Calculated properties

As$_4$Cu$_6$Hg$_3$S$_{12}$ (space group R3), Se$_{As}$ defect, site 9b at 0.17 0.12 0.99, in the growth that favours it most | r2SCAN with HSE06 band edges (remark: further charges may be stable) | formation energy with Fermi level in mid gap 1.73 eV